Computed values

1. Ca2Pt3Ag [R-3m]: mBEEF formation enthalpy -0.83 eV/atom
2. Gd3Cu3Sb4 [I-43d]: r2SCAN formation enthalpy -0.82 eV/atom